- Sc6YInAl4N12 [Cm]: PBEsol unit cell volume 636.8 Å³, number of formula units Z 2